Simulation summary

According to r2SCAN, Ba6Si5N2 (space group Pmmn) has a nearest-neighbour bond length d(Si–N) of 1.74 angstrom, a nearest-neighbour Si–Si distance of 2.48 angstrom, a nearest-neighbour bond length d(Ba–N) of 2.67 angstrom and a nearest-neighbour bond length d(Ba–Si) of 3.16 angstrom. At the r2SCAN level, ScNb3(PO4)6 (space group R3, no. 146) shows a high-frequency relative permittivity of 3.28, an ε_ionic of 7.76, an index of refraction (n) of 1.81, a Δn of 0.038, a sub-bandgap reflectance of 0.083 and an αe of 50.5 Å³ per formula unit. At the r²SCAN + SOC level, ordered Ba0.25Sr0.5Ca0.25Te (space group P2/m, no. 10) shows a SOC-corrected r2SCAN band gap of 1.73 eV. According to r2SCAN, AcZrAsO2 (space group Cmcm) has a spectral reflectance R(λ) at 450 nm of 25 %, a spectral reflectance R(λ) at 550 nm of 25 %, a spectral reflectance R(λ) at 633 nm of 25 % and a spectral reflectance R(λ) at 650 nm of 26 %. At the r2SCAN level, Hf3NiC (space group Cmcm, no. 63) shows a bulk modulus B of 167 GPa. At the HSE06 level, GaMo3Se3 (space group P63/m, no. 176) shows a theoretical band-gap energy of 0.00 eV. At the r²SCAN+rVV10 level, C4H2CuN2O2 (space group C2/c) shows a principal EFG component Vzz at the Cu site of -7.94 ×10²¹ V/m², an asymmetry parameter of the electric field gradient at Cu of 0.12, an unsigned quadrupole coupling constant (QCC) of Cu of 42.3 MHz and a highest nuclear quadrupole resonance frequency of copper of 21.2 MHz. At the r2SCAN level, VMo7 (space group R-3m, no. 166) shows a free-carrier plasma energy without interband screening of 7.21 eV, a minimum unscreened plasma energy over polarizations of 7.11 eV, a lowest bulk plasmon energy of 11.17 eV, a localised surface plasmon Q factor (−ε1/ε2) for 633 nm light of 0.05, a fraction of incident sunlight absorbed by an opaque specimen of 34 % and a luminous transmittance T_lum for a 10 nm thin film of 15 %. At the HSEsol level, TeO3 (space group R-3c, no. 167) shows a theoretical lowest direct bandgap of 2.877 eV. At the r2SCAN level, YPd2 (space group Fd-3m, no. 227) shows a magnetic moment per atom of 0.00 μB per atom. According to r²SCAN+rVV10, PuH2Br6 (space group C2/c, no. 15) has an n-type DOS effective mass of 14 m_e, a conduction-band effective DOS at 300 K of 1.3e+21 cm⁻³, an energy offset of the next same-spin conduction band of 0.00 eV, a hole eff. mass of 9.1 m_e, a density-of-states mass md* for holes of 11 m_e and a NV (300 K) of 8.7e+20 cm⁻³. According to r²SCAN+U, MnFe(PO4)2 (space group P21/m, no. 11) has an elastic stiffness constant C46 of 12.0 GPa. At the r2SCAN level, a (103)-oriented Cs2Zn2As2Cl surface (space group I4/mmm, no. 139) shows an E_vac − EF of 1.88 eV. At the HISS level, C4F6 (space group R-3m, no. 166) ((0001) plane strained biaxially by +1%) shows a theoretical lowest direct bandgap of 8.528 eV. At the r2SCAN level, Mn3Rh4Sb (space group I4/mmm, no. 139) shows a Rh local moment of 0.54 μ_B. At the r2SCAN level, K5Pr4Si4O16F (space group I-4) (at 300 K) shows a phonon frequency at 50% of cumulative κ_lat (grain size 100 nm) of 58 cm^-1 and a phonon frequency at 90% of cumulative κ_lat (grain size 100 nm) of 166 cm^-1. At the r²SCAN+rVV10 level, Y2S (space group P4/nmm, no. 129) shows a volume per atom of 25.6 Å³/atom. At the r²SCAN + SOC level, BiSb3Te6 (space group Cm, no. 8) (remark: The undoped crystal's own electrons and holes change the coefficient by 10 μV/K or more up to 10¹⁸ per cm³ at 300 K, up to 10¹⁹ at 600 K and up to 10²⁰ at 900 K, and the second set's often at heavier doping and lower temperature too. Those values hang on the gap, and on giving electrons and holes the same relaxation time. r2SCAN usually makes a gap too narrow. HSE06 gives these bands a gap of 0.12 eV) shows a conductivity-to-relaxation-time ratio (undoped, most conductive direction, 300 K) of 0.49 ×10¹⁸ per Ω m s, a conductivity-to-relaxation-time ratio (undoped, most conductive direction, 600 K) of 3.8 ×10¹⁸ per Ω m s, a conductivity-to-relaxation-time ratio (undoped, most conductive direction, 900 K) of 8.9 ×10¹⁸ per Ω m s, an undoped electrical conductivity normalised by relaxation time τ (second principal axis, 300 K) of 0.47 ×10¹⁸ per Ω m s, an undoped electrical conductivity normalised by relaxation time τ (second principal axis, 600 K) of 3.7 ×10¹⁸ per Ω m s and an undoped electrical conductivity normalised by relaxation time τ (second principal axis, 900 K) of 8.8 ×10¹⁸ per Ω m s. At the r²SCAN+rVV10 level, IrBi2 (space group P21/c, no. 14) shows an elastic stiffness constant C46 of -22.4 GPa. At the HSE06 level, Cs2Sn2Te3 (space group I213, no. 199) shows a theoretical band-gap energy of 1.24 eV. According to r²SCAN+rVV10, Hf2SeS3 (space group P-3m1) (at 300 K) has a κL along a of 12 W/m-K, a b-axis lattice thermal conductivity of 12 W/m-K and a c-axis phonon thermal conductivity kph of 2.7 W/m-K. According to r²SCAN+rVV10, the (0001) surface of In3Te4 (space group R-3m) (ending in Te over In) has an E_vac − EF of 5.06 eV. According to r²SCAN+rVV10, CsCoGaRuO6 (space group C2221, no. 20) has a magnetic moment per atom of 0.00 μB per atom. At the SevenNet-0 (machine-learned potential) level, PdCuBiSeS (space group Cmc21, no. 36) shows a volume per atom of 21.5 Å³/atom.